Simulation summary

According to PET-OMat-S (machine-learned potential), TiNbSi [Fmmm] has a unit cell volume (Z = 8) of 386.7 Å³.

According to DFT (r2SCAN), cubic antiperovskite Ba3NSb [Pm-3m] has a unit cell volume (5 atoms) of 167.4 Å³ and a volume per atom of 33.47 Å³.

At the DFT (r2SCAN) level, Pt3AgSn6 [P-3m1] shows a unit cell volume of 226.0 Å³, a number of formula units Z of 1 and a volume per atom of 22.60 Å³.

According to DFT (r2SCAN), ReBiRb2O6 [R3m] has a volume of the unit cell (hexagonal axes) of 618.6 Å³, a number of formula units Z of 3 and a volume per atom of 20.62 Å³.